Crystal & Space group & Case & Method & Remark & Energy of formation [eV per atom] & lab value \\
\hline
W2IrRh & Pmma & m/n superlattice, m = 1, n = 1 & GGA-PBEsol & - & -0.25 & - \\
YSc2N & P6_3/mmc & - & r²SCAN & - & -0.99 & - \\
MoCr2Si & P42/mmc & - & r²SCAN & - & -0.15 & - \\
K2SnSe3 & P-1 & - & r²SCAN+rVV10 & - & -1.05 & - \\
Nb4Mo2Al3C3 & C2/c & - & r²SCAN & - & -0.47 & - \\
HfNbSn & I4/mmm & - & r²SCAN & - & -0.35 & - \\
LaNb2O6 & Pmma & - & r²SCAN & - & -3.20 & - \\
Ge2Nb2N5 & P-3m1 & - & r²SCAN & - & -0.66 & - \\
PbSi7 & P-43m & - & GGA-PBEsol & - & 0.18 & - \\
NiSn(BO3)2 & R-3 & - & r²SCAN+U & - & -2.20 & - \\
K2NaFeO3 & Cmme & - & r²SCAN+U & - & -1.69 & - \\
SrGe2Te3 & P-3m1 & - & r²SCAN & - & -0.60 & - \\
NbMo3S4Se4 & P-6m2 & - & LDA & doubtful: it includes the strain energy of another functional's geometry & -0.91 & - \\
La2InGa2 & Cmmm & - & r²SCAN & - & -0.73 & - \\
NbWFe2Co8 & P-4m2 & 1 + 1 superlattice & LDA & doubtful: it includes the strain energy of another functional's geometry & -0.05 & - \\
Cd3Se2Te & P3m1 & - & MS-B86bl & - & -0.52 & - \\
CaYbAg2Bi2 & P3m1 & - & r²SCAN+rVV10 & - & -0.63 & - \\
Th6CoTl2 & P-62m & - & r²SCAN & - & -0.17 & - \\
InF3 & R-3c & - & r²SCAN0 & - & -2.90 & formation enthalpy = -1189 kJ/mol, or -3.081 eV/atom \\
Ca8Pt2In & C2/m & - & r²SCAN & - & -0.55 & - \\
CmTeI & Pmmn & - & r²SCAN+rVV10 & - & -1.53 & - \\
Sc2Pd5Si3 & Cmc21 & - & r²SCAN & - & -0.85 & - \\
CeGaBr & P-3m1 & - & r²SCAN+rVV10 & - & -1.41 & - \\
BiAsTe3 & C2/m & - & r²SCAN+D4+SOC & - & -0.05 & - \\